Simulation summary

Task: estimate the HSE06 result for Cd2Cs2SSe2 (space group C2/m) (-1% (100) biaxial strain).
Answer: lowest zone-center optical phonon frequency (negative if imaginary) 30.41 cm-1

Q: What does r2SCAN with HSE06 band edges give for a germanium dopant on a phosphorus site in NaP (space group P2_12_12_1) (at (0.15, 0.18, 0.12) on Wyckoff site 4a, growth optimized to form this defect)?
A: The E_form at the VBM (q = +1) is 0.73 eV, the E_form at the VBM (q = 0) is 0.83 eV and the E_form at the VBM (q = -1) is 1.47 eV.

Task: estimate the r2SCAN + spin-orbit coupling result for WSe2 (space group P-6m2) (remark: The undoped crystal's own electrons and holes change the coefficient by 10 μV/K or more up to 10¹⁸ per cm³ at 900 K, and the second set's often at heavier doping and lower temperature too. Those values hang on the gap, and on giving electrons and holes the same relaxation time. r2SCAN usually makes a gap too narrow. HSE06 gives these bands a gap of 1.46 eV).
Answer: undoped Seebeck coefficient α at 600 K (scattering rate ∝ DOS) 87 uV/K and undoped Seebeck coefficient α at 900 K (scattering rate ∝ DOS) 120 uV/K

Q: What does MACE-MPA-0 (machine-learned potential) give for Re3Si (space group Pm-3n)?
A: The lowest zone-center optical phonon frequency (negative if imaginary) is -72.07 cm-1.

Q: What does r2SCAN+rVV10 give for NbS3 (space group P2_1/m)?
A: The ρ × λ (worst axis) is 85.7 ×10⁻¹⁶ Ω m².

Q: What does r2SCAN give for YPdIn6 (space group P4/mmm)?
A: The average Bader charge of Y is 1.59 e, the average Bader charge of Pd is -0.87 e and the average Bader charge of In is -0.12 e.

Task: estimate the r2SCAN result for Al2NiTa3N (space group Fd-3m).
Answer: dNN(Ta–N) 2.15 angstrom and dNN(Ni–Al) 2.48 angstrom

Task: estimate the SevenNet-l3i5 (machine-learned potential) result for Sn3Sc2LuO6 (space group C2/m).
Answer: transverse sound velocity vt of the polycrystalline aggregate 2.861 km/s and θD from the mean sound velocity 380.7 K

Q: What does rev-vdW-DF2 give for ZrOI2 (space group R3m)?
A: The incompressibility is 45 GPa.

Q: What does r2SCAN give for AlFeCoS4 (space group P4_122)?
A: The energy above the convex hull is 15 meV/atom, the cohesive energy of the solid is 4.33 eV per atom and the ρ is 3.85 g/cm³.

Q: What does PBEsol give for Cu2RbCs3P2 (space group Pm) ((100)-plane biaxial strain: -3.6%, cell clamped out of plane) (remark: doubtful)?
A: The static k value is 12.8.

Task: estimate the r2SCAN+rVV10 result for Fm-3m Pt(100) on Pcca BiGaO3(100), fit 3 (remark: this method failed a lab check: work of separation).
Answer: work per unit area to separate the interface into two free surfaces 1.65 J/m2

Task: estimate the HSE06 result for PdHf2Sb3 (space group P-4m2).
Answer: density of states within about 0.2 eV of the Fermi energy 0.342 states/eV per atom

Task: estimate the r2SCAN result for a WTl2O6(11-21) slab (space group P321).
Answer: surface energy σ 0.68 J/m2

Task: estimate the r2SCAN result for a MoTa7Si16(311) slab (space group P222).
Answer: surface energy σ 1.89 J/m2

Task: estimate the PBEsol result for Ba2CdTeO6 (space group R-3) (+1.2% biaxial strain in the (0001) plane).
Answer: atomic volume 14.7 A^3/atom